DFT results

| Compound | Space group | Theory | Result |
|---|---|---|---|
| SrMgO2 | Pnma | DFT (PBEsol) | volume of the unit cell (Z = 4) 210.0 Å³; volume per atom 13.13 Å³ |
| Al1 Cu1 O1 Te1 | #129 | BEEF-vdW | unit cell volume (Z = 2) 129.3 Å³ |
| BiCu3SnS4 | P1 | r2SCAN+rVV10 | volume of the conventional unit cell (72 atoms) 1498 Å³; volume per atom 20.80 Å³ |
| RbCuO | Cmcm | r2SCAN+rVV10 | unit cell volume 274.6 Å³; number of atoms in the cell 12 |